rhombohedral Au (R-3m) | HISS+SOC (remark: doubtful: it includes the strain energy of another functional's geometry) | E − E_fcc: 21.24 meV atom⁻¹